Simulation summary

formula & symmetry & functional & result \\
\hline
Sc3SiC & No. 221 & DFT-LDA & unit cell volume 82.12 Å³; number of atoms in the cell 5 \\
Zr2Te & No. 63 & r2SCAN meta-GGA & volume of the unit cell 268.6 Å³; number of atoms in the cell 12 \\
YCu & Pm-3m & PET-MAD-S 1.6 (machine-learned potential) & unit cell volume 41.57 Å³; number of atoms in the cell 2; volume per atom 20.78 Å³ \\
NbScSr2O6 & No. 123 & MACE-MPA-0 (machine-learned potential) & unit-cell volume 138.2 Å³; number of atoms in the cell 10 \\
NiGdSi & No. 14 & PBE+U & cell volume (Z = 8) 433.7 Å³ \\
PbPtTe & P213 & r²SCAN+rVV10 & volume of the conventional unit cell (Z = 4) 292.1 Å³ \\
CdIr4Na2Ge3 & No. 99 & r2SCAN meta-GGA & conventional cell volume 183.2 Å³; number of atoms in the cell 10 \\
Os2Pa & No. 194 & r2SCAN meta-GGA & unit cell volume (Z = 8) 430.3 Å³ \\
CaGeO3 & R-3 & rigid-ion Morse (force field) & unit cell volume (hexagonal axes, 30 atoms) 349.0 Å³ \\
hcp Hf & No. 194 & HSE06+D3 & volume of the conventional unit cell (2 atoms) 43.46 Å³ \\
Ga2Au2AgCu2 & No. 12 & r2SCAN meta-GGA & unit cell volume (Z = 2) 212.8 Å³; volume per atom 15.20 Å³ \\
Al4Pt7Ni & No. 6 & r2SCAN meta-GGA & unit cell volume 170.7 Å³; number of formula units Z 1 \\
Ga4K3RbH4 & No. 6 & GGA-PBEsol & unit cell volume 261.8 Å³; number of formula units Z 1 \\
CdAg5Cl12 & No. 2 & r²SCAN+rVV10 & unit cell volume 433.8 Å³; number of formula units Z 1; volume per atom 24.10 Å³ \\
InBN2 & No. 59 & GGA-PBE & volume of the unit cell (Z = 2) 96.17 Å³ \\
Ni2ZnF6 & No. 162 & r²SCAN+rVV10 & unit cell volume (9 atoms) 97.65 Å³ \\